Simulation summary

CrSCl, two-dimensional (2D) nanosheet, bilayer, 0° twist, Cl atop Cl / HSE06 hybrid DFT / theoretical band gap: 2.37 eV
ZrAs₂Se₅ in P1̄ / r2SCAN+rVV10 / theoretical least direct gap: 0.52 eV